When indium oxide (In2O3) (C2/m) is calculated with r2SCAN meta-GGA (remark: elastically unstable), the elastic constant C46 is 5.6 GPa.
When CaYMgIn (F-43m) is calculated with r2SCAN meta-GGA, the elastic constant C11 is 63.1 GPa, the elastic constant C12 is 33.8 GPa and the elastic constant C44 is 46.1 GPa.
When Cu2WO5 (C2/m) is calculated with r2SCAN meta-GGA, the elastic constant C11 is 109 GPa, the elastic constant C12 is 45.3 GPa, the elastic constant C13 is 69.6 GPa, the elastic constant C22 is 98.2 GPa, the elastic constant C23 is 50.8 GPa and the elastic constant C33 is 165 GPa.
We ran r²SCAN+rVV10 on AuTlSb (Pna21) and found that its elastic constant C11 is 102 GPa, its elastic constant C12 is 40.0 GPa, its elastic constant C13 is 47.3 GPa, its elastic constant C22 is 92.3 GPa, its elastic constant C23 is 46.1 GPa and its elastic constant C33 is 97.5 GPa.
When NiCo2Te4 (C2/m) is calculated with r2SCAN meta-GGA, the elastic constant C46 is -2.6 GPa.
When magnesium hydride (MgH2) (Pbca) is calculated with r2SCAN meta-GGA, the elastic constant C11 is 110 GPa, the elastic constant C12 is 12.3 GPa, the elastic constant C13 is 20.4 GPa, the elastic constant C22 is 113 GPa, the elastic constant C23 is 37.5 GPa and the elastic constant C33 is 132 GPa.
We ran r²SCAN+rVV10 on Ba2ZnHfSe5 (Cmc21) and found that its elastic constant C11 is 101 GPa, its elastic constant C12 is 26.5 GPa, its elastic constant C13 is 33.1 GPa, its elastic constant C22 is 57.5 GPa, its elastic constant C23 is 33.5 GPa and its elastic constant C33 is 66.4 GPa.
We ran r2SCAN meta-GGA on ScMg2Ni (I4/mmm) and found that its elastic constant C11 is 102 GPa, its elastic constant C12 is 45.9 GPa, its elastic constant C13 is 53.5 GPa, its elastic constant C33 is 54.0 GPa, its elastic constant C44 is 48.4 GPa and its elastic constant C66 is 42.4 GPa.